r²SCAN+rVV10 run on GaY₂P₃ in P3m1 finished: volume of the unit cell = 1711 Å³, number of formula units Z = 13
PBE run on MgCdSn2O4 in Amm2 finished: unit cell volume = 251.5 Å³, number of atoms in the cell = 16
rVV10 run on NdOI in P4/nmm finished: conventional cell volume (Z = 2) = 152.7 Å³
MS-PBEl run on ordered CdSn₀.₅Ge₀.₅P₀.₅Sb₁.₅ in P1 finished: volume of the conventional unit cell (8 atoms) = 247.5 Å³
PBEsol run on Hf₃Si₃N₈ in R3 finished: unit cell volume (hexagonal axes, Z = 3) = 482.8 Å³, volume per atom = 11.50 Å³
HSE06 run on AuSbTe₂ in Cmmm finished: unit-cell volume = 214.3 Å³, number of formula units Z = 2, volume per atom = 26.79 Å³
MACE-MPA-0 (machine-learned potential) run on CoMo₄Ti₅ in P4/mmm finished: unit cell volume = 153.4 Å³, number of formula units Z = 1
EAM (force field) run on TiW in Pm-3m finished: unit cell volume = 33.14 Å³, number of atoms in the cell = 2, volume per atom = 16.57 Å³
rVV10 run on MoV₂Te₆ in P-1 finished: volume of the conventional unit cell = 472.7 Å³, number of atoms in the cell = 18
MACE-MPA-0 (machine-learned potential) run on CuPt-ordered AlGaAs2 in R3m finished: unit-cell volume (hexagonal axes) = 282.3 Å³, number of formula units Z = 3
HSE06+D3 run on CdCu₂GeTe₃Se in Cm finished: conventional cell volume (16 atoms) = 416.3 Å³, volume per atom = 26.02 Å³
PBE run on VF3 in R-3c finished: unit cell volume (hexagonal axes, Z = 6) = 325.4 Å³
SOGGA run on CdPb₅Se₃S₃ in P4/mmm finished: cell volume (12 atoms) = 309.7 Å³, volume per atom = 25.81 Å³
PBE run on θ-TaN in P-6m2 finished: unit-cell volume (2 atoms) = 21.83 Å³
r2SCAN run on ordered PbGe₀.₅Si₂.₅ in Cmm2 finished: cell volume (16 atoms) = 395.0 Å³, volume per atom = 24.69 Å³
r²SCAN+rVV10 run on Bi₂CsClF₆ in P-3m1 finished: conventional cell volume (Z = 1) = 177.0 Å³